Computed values

formula, space group, theory, result
Li2CoSi3, "P63/mmc, no. 194", r²SCAN, crystallographic density D_x 3.34 g/cm³; energy relative to competing phases 39 meV atom⁻¹; atomisation energy per atom 3.94 eV per atom; electronic DOS g(E_F) 0.28 per eV per atom
NiV11O18, P1, r²SCAN+U, crystallographic density D_x 4.98 g/cm³; energy relative to competing phases 15 meV atom⁻¹; electronic DOS g(E_F) 0.23 per eV per atom